rev-vdW-DF2 run on BaSrSn2Se4 (P2/m) finished: average electron effective mass = 0.22 m0
r2SCAN+rVV10 run on C5H3CuN5O2 (C2/c) finished: average electron effective mass = 45.00 m0
r2SCAN+rVV10 run on Rb2AgAuCl6 (I4/mmm, no. 139) finished: average electron effective mass = 0.35 m0
DFT (r2SCAN) run on Mg2ZnF6 (Pnnm, no. 58) finished: average electron effective mass = 0.56 m0
r2SCAN+U run on UTaO5 (P2221) finished: average electron effective mass = 2.60 m0
DFT (PBEsol) run on Na3Ba3As2Bi (P-62m) finished: average electron effective mass = 0.12 m0
r2SCAN+rVV10 run on KPbDyBr6 (P-31c, no. 163) finished: average electron effective mass = 3.10 m0
r2SCAN+rVV10 run on InSbS (Cm, no. 8) finished: average electron effective mass = 0.24 m0
rMS-RPBEl run on Al2Ga4SeS5 (Cm, no. 8) (remark: doubtful) finished: average electron effective mass = 0.54 m0
r2SCAN+rVV10 run on CuSeCl (Cmce, no. 64) finished: average electron effective mass = 0.56 m0
r2SCAN+rVV10 run on C6H13Cl3CoN2 (P21) finished: average electron effective mass = 44.00 m0
DFT (r2SCAN) run on CuBeAsO4 (I-4, no. 82) finished: average electron effective mass = 0.45 m0